Calculated properties

r²SCAN gives Nb4InSiC2 in P-6m2, No. 187 a plasma frequency of 3.50 eV, a rms Fermi velocity of 4.30 ×10⁵ m/s, a resistivity times mean free path of 19.6 ×10⁻¹⁶ Ω m², a lowest plasma frequency of 2.24 eV, a highest plasma frequency of 3.98 eV and a resistivity times mean free path along best axis of 15.4 ×10⁻¹⁶ Ω m².
r²SCAN predicts that antiperovskite Ce3InC has a plasma frequency of 1.88 eV, a rms Fermi velocity of 1.95 ×10⁵ m/s, a resistivity times mean free path of 32.4 ×10⁻¹⁶ Ω m² and a spin polarisation of current of -32 %.
r²SCAN gives CoIrZnGe in F-43m, No. 216 a plasma frequency of 4.94 eV, a rms Fermi velocity of 6.50 ×10⁵ m/s and a resistivity times mean free path of 13.6 ×10⁻¹⁶ Ω m².
r²SCAN+rVV10 predicts that C18H16IS8 in P-1 has a plasma frequency of 0.81 eV, a rms Fermi velocity of 1.58 ×10⁵ m/s, a resistivity times mean free path of 126 ×10⁻¹⁶ Ω m², a lowest plasma frequency of 0.05 eV, a highest plasma frequency of 1.19 eV and a resistivity times mean free path along best axis of 63.6 ×10⁻¹⁶ Ω m².
r²SCAN gives MnPd4Zn in C2/m a plasma frequency of 5.22 eV, a rms Fermi velocity of 6.94 ×10⁵ m/s, a resistivity times mean free path of 13.0 ×10⁻¹⁶ Ω m², a lowest plasma frequency of 5.05 eV, a highest plasma frequency of 5.52 eV and a resistivity times mean free path along best axis of 11.6 ×10⁻¹⁶ Ω m².
r²SCAN predicts that MnAu8 in I4/mmm, No. 139 has a plasma frequency of 6.00 eV, a rms Fermi velocity of 8.39 ×10⁵ m/s, a resistivity times mean free path of 12.2 ×10⁻¹⁶ Ω m², a lowest plasma frequency of 5.89 eV, a highest plasma frequency of 6.21 eV and a resistivity times mean free path along best axis of 11.8 ×10⁻¹⁶ Ω m².
r²SCAN predicts that Y2RhAl3 in P63/mmc has a plasma frequency of 2.53 eV, a rms Fermi velocity of 2.99 ×10⁵ m/s, a resistivity times mean free path of 25.9 ×10⁻¹⁶ Ω m², a lowest plasma frequency of 2.17 eV, a highest plasma frequency of 3.14 eV and a resistivity times mean free path along best axis of 18.4 ×10⁻¹⁶ Ω m².
r²SCAN predicts that Nb5In in Cmmm has a plasma frequency of 4.21 eV, a rms Fermi velocity of 4.00 ×10⁵ m/s, a resistivity times mean free path of 11.8 ×10⁻¹⁶ Ω m², a lowest plasma frequency of 3.65 eV, a highest plasma frequency of 4.95 eV and a resistivity times mean free path along best axis of 8.98 ×10⁻¹⁶ Ω m².
r²SCAN gives ScPt2ZnGa2 in P-3m1, No. 164 a plasma frequency of 6.07 eV, a rms Fermi velocity of 7.45 ×10⁵ m/s, a resistivity times mean free path of 10.4 ×10⁻¹⁶ Ω m², a lowest plasma frequency of 5.55 eV, a highest plasma frequency of 6.32 eV and a resistivity times mean free path along best axis of 9.99 ×10⁻¹⁶ Ω m².
r²SCAN gives Sr3Zn2Si2 in C2/m, No. 12 a plasma frequency of 2.42 eV, a rms Fermi velocity of 3.35 ×10⁵ m/s, a resistivity times mean free path of 31.3 ×10⁻¹⁶ Ω m², a lowest plasma frequency of 1.90 eV, a highest plasma frequency of 2.76 eV and a resistivity times mean free path along best axis of 22.9 ×10⁻¹⁶ Ω m².
r²SCAN predicts that Zr2InN MAX phase has a plasma frequency of 3.65 eV, a rms Fermi velocity of 4.68 ×10⁵ m/s, a resistivity times mean free path of 18.7 ×10⁻¹⁶ Ω m², a lowest plasma frequency of 3.36 eV, a highest plasma frequency of 3.78 eV and a resistivity times mean free path along best axis of 18.2 ×10⁻¹⁶ Ω m².
r²SCAN predicts that BaMgAgAs2 in I-4m2, No. 119 has a plasma frequency of 3.11 eV, a rms Fermi velocity of 4.53 ×10⁵ m/s, a resistivity times mean free path of 24.6 ×10⁻¹⁶ Ω m², a lowest plasma frequency of 2.79 eV, a highest plasma frequency of 3.66 eV and a resistivity times mean free path along best axis of 19.9 ×10⁻¹⁶ Ω m².
r²SCAN gives MnAuSb2 in Pm, No. 6 a plasma frequency of 6.85 eV, a rms Fermi velocity of 9.60 ×10⁵ m/s, a resistivity times mean free path of 10.6 ×10⁻¹⁶ Ω m², a lowest plasma frequency of 6.36 eV, a highest plasma frequency of 7.26 eV and a resistivity times mean free path along best axis of 9.63 ×10⁻¹⁶ Ω m².
r²SCAN predicts that Sr11Zn4In9 in Cmmm, No. 65 has a plasma frequency of 3.32 eV, a rms Fermi velocity of 5.25 ×10⁵ m/s, a resistivity times mean free path of 25.2 ×10⁻¹⁶ Ω m², a lowest plasma frequency of 1.93 eV, a highest plasma frequency of 4.90 eV and a resistivity times mean free path along best axis of 12.5 ×10⁻¹⁶ Ω m².
r²SCAN gives TiPd12Sb3 in P4/mmm a plasma frequency of 3.00 eV, a rms Fermi velocity of 2.82 ×10⁵ m/s, a resistivity times mean free path of 17.1 ×10⁻¹⁶ Ω m², a lowest plasma frequency of 2.36 eV, a highest plasma frequency of 3.28 eV and a resistivity times mean free path along best axis of 14.7 ×10⁻¹⁶ Ω m².
r²SCAN gives LaRhIn in P-62m, No. 189 a plasma frequency of 3.19 eV, a rms Fermi velocity of 3.43 ×10⁵ m/s, a resistivity times mean free path of 18.0 ×10⁻¹⁶ Ω m², a lowest plasma frequency of 2.77 eV, a highest plasma frequency of 3.88 eV and a resistivity times mean free path along best axis of 12.5 ×10⁻¹⁶ Ω m².